Calculated properties

When crystalline HfN on amorphous ZrO2 is calculated with DFT (r2SCAN) (remark: a learned potential made the glass; this method failed its lab check), the eWF is 3.475 eV.
When C4NTi8 (R-3m) is calculated with DFT (r2SCAN), the 3d orbital population per Ti atom (occupied states) is 2.8, the normalized first moment of the occupied Ti 3d projected density of states about EF is -2.43 eV, the 2p orbital population per C atom (occupied states) is 3.4, the normalized first moment of the occupied C 2p projected density of states about EF is -3.56 eV, the 2p orbital population per N atom (occupied states) is 4.2 and the normalized first moment of the occupied N 2p projected density of states about EF is -4.83 eV.
We ran DFT (r2SCAN) on Sc4Nb2Ga3N3 (C2/c) and found that its Vzz(Nb) is 3.38 ×10²¹ V/m², its Nb-site field-gradient asymmetry parameter is 0.46, its abs(CQ) for Nb is 26.1 MHz and its highest nuclear quadrupole resonance frequency of niobium is 4.28 MHz.
When Sn4As3 on ZnO(0001) is calculated with DFT (r2SCAN), the areal energy density of the interface is 1.17 J/m^2.
When antiperovskite Sr3NSb (Pm-3m) is calculated with DFT (LDA), the cell volume per atom is 26 Å³ per atom.
When the (10-1) surface of Se2O5 (P21/c) is calculated with r²SCAN+rVV10, the surface energy σ is 0.2 J/m^2.
When CaNiF5 (C2/c) is calculated with r²SCAN+U and HSE06, the static relative permittivity is 5.
When CrMoO7V (P-1) is calculated with r²SCAN+U, the effective electron mass along a direction 48° from [010] is 4.3 m₀, the CB effective mass me* at 29° from the a* direction is 8.6 m₀ and the me* at 43° from c is 21 m₀.